First-principles data

1. strontium bromide (Pnma): r²SCAN volume of the unit cell 421.9 Å³, number of formula units Z 4, volume per atom 35.16 Å³
2. ZrCo2As2 (P-3m1): PBEsol volume of the unit cell (5 atoms) 76.78 Å³
3. LuYTa₂O₈ (P2): r2SCAN+rVV10 volume of the unit cell (Z = 1) 143.2 Å³, volume per atom 11.94 Å³
4. LuRh (Pm-3m): r²SCAN volume of the unit cell 37.24 Å³, number of atoms in the cell 2
5. HfMoO₄ (P4/mmm): PBEsol (remark: not the ground state) volume of the unit cell (Z = 1) 61.19 Å³
6. Pb₄SnS₂Se₃ (R3̄m): SevenNet-0 (machine-learned potential) volume of the unit cell (hexagonal axes) 852.8 Å³, number of atoms in the cell 30, volume per atom 28.43 Å³
7. HfIr₅Sn₄ (P4/mmm): r²SCAN volume of the unit cell (Z = 1) 172.9 Å³, volume per atom 17.29 Å³
8. CuNbO₃ (C2/m): r2SCANh volume of the unit cell 547.5 Å³, number of atoms in the cell 40